r²SCAN run on LuY15O24 (C2), at 600 K finished: phonon thermal conductivity = 5.4 W m⁻¹ K⁻¹, lattice thermal conductivity without isotope scattering = 5.5 W m⁻¹ K⁻¹, phonon thermal conductivity for a grain size of 100 nm = 3.6 W m⁻¹ K⁻¹, lattice thermal diffusivity (D_lat) = 2.1 mm²/s, heat capacity at constant volume (Cv) = 2.63 MJ/(m³ K), heat-capacity-weighted phonon–phonon linewidth in per cent of frequency = 3.0
r2SCAN+U run on SrCaMnGaO5 (C2), at 300 K finished: lattice thermal conductivity κL in the a direction = 3.2 W m⁻¹ K⁻¹, κL along b = 4.0 W m⁻¹ K⁻¹, lattice thermal conductivity along the c axis = 3.7 W m⁻¹ K⁻¹
r2SCAN+rVV10 run on BaSrCa2Sb2O (I4mm, no. 107), calculated at 300 K finished: lattice thermal conductivity κL in the a direction = 5.0 W m⁻¹ K⁻¹, κL along b = 5.0 W m⁻¹ K⁻¹, lattice thermal conductivity along the c axis = 1.8 W m⁻¹ K⁻¹
r2SCAN+rVV10 run on Sr3P2 (Ia-3, no. 206), calculated at 600 K finished: phonon thermal conductivity = 1.5 W m⁻¹ K⁻¹, lattice thermal conductivity without isotope scattering = 1.6 W m⁻¹ K⁻¹, phonon thermal conductivity for a grain size of 100 nm = 1.1 W m⁻¹ K⁻¹, lattice thermal diffusivity (D_lat) = 1.3 mm²/s, heat capacity at constant volume (Cv) = 1.15 MJ/(m³ K), heat-capacity-weighted phonon–phonon linewidth in per cent of frequency = 3.0
r2SCAN+rVV10 run on Mg2SnSiAs4 (I-4), at 300 K finished: phonon thermal conductivity = 13 W m⁻¹ K⁻¹, lattice thermal conductivity without isotope scattering = 14 W m⁻¹ K⁻¹, phonon thermal conductivity for a grain size of 100 nm = 5.1 W m⁻¹ K⁻¹, lattice thermal diffusivity (D_lat) = 9.0 mm²/s, heat capacity at constant volume (Cv) = 1.49 MJ/(m³ K), heat-capacity-weighted phonon–phonon linewidth in per cent of frequency = 0.66
r2SCAN+U run on BaCr2(P2O7)2 (P-1, no. 2), calculated at 300 K finished: phonon thermal conductivity = 4.3 W m⁻¹ K⁻¹, lattice thermal conductivity without isotope scattering = 4.3 W m⁻¹ K⁻¹, phonon thermal conductivity for a grain size of 100 nm = 3.2 W m⁻¹ K⁻¹, lattice thermal diffusivity (D_lat) = 2.2 mm²/s, heat capacity at constant volume (Cv) = 2.00 MJ/(m³ K), heat-capacity-weighted phonon–phonon linewidth in per cent of frequency = 1.1
r²SCAN run on Ba7Ti(BO3)6 (R-3, no. 148), calculated at 300 K finished: lattice thermal conductivity κL in the a direction = 1.1 W m⁻¹ K⁻¹, κL along b = 1.1 W m⁻¹ K⁻¹, lattice thermal conductivity along the c axis = 1.2 W m⁻¹ K⁻¹
r2SCAN+U run on Zn2CoO4 (P4_122, no. 91), calculated at 600 K finished: lattice thermal conductivity κL in the a direction = 5.6 W m⁻¹ K⁻¹, κL along b = 5.6 W m⁻¹ K⁻¹, lattice thermal conductivity along the c axis = 6.2 W m⁻¹ K⁻¹
r²SCAN run on CaHfWO6 (P-31c, no. 163), calculated at 600 K finished: phonon thermal conductivity = 2.3 W m⁻¹ K⁻¹, lattice thermal conductivity without isotope scattering = 2.3 W m⁻¹ K⁻¹, phonon thermal conductivity for a grain size of 100 nm = 2.0 W m⁻¹ K⁻¹, lattice thermal diffusivity (D_lat) = 0.82 mm²/s, heat capacity at constant volume (Cv) = 2.86 MJ/(m³ K), heat-capacity-weighted phonon–phonon linewidth in per cent of frequency = 6.2
r²SCAN run on CdBeSe2 (Pmc2_1, no. 26), calculated at 300 K finished: phonon thermal conductivity = 8.2 W m⁻¹ K⁻¹, lattice thermal conductivity without isotope scattering = 8.5 W m⁻¹ K⁻¹, phonon thermal conductivity for a grain size of 100 nm = 3.8 W m⁻¹ K⁻¹, lattice thermal diffusivity (D_lat) = 5.0 mm²/s, heat capacity at constant volume (Cv) = 1.66 MJ/(m³ K), heat-capacity-weighted phonon–phonon linewidth in per cent of frequency = 1.1
r²SCAN run on Li3BP2O8 (P-1, no. 2), calculated at 600 K finished: lattice thermal conductivity κL in the a direction = 2.1 W m⁻¹ K⁻¹, κL along b = 2.1 W m⁻¹ K⁻¹, lattice thermal conductivity along the c axis = 2.2 W m⁻¹ K⁻¹
r²SCAN run on Li2BaSiO4 (P6_3cm, no. 185), calculated at 300 K finished: lattice thermal conductivity κL in the a direction = 1.3 W m⁻¹ K⁻¹, κL along b = 1.3 W m⁻¹ K⁻¹, lattice thermal conductivity along the c axis = 1.0 W m⁻¹ K⁻¹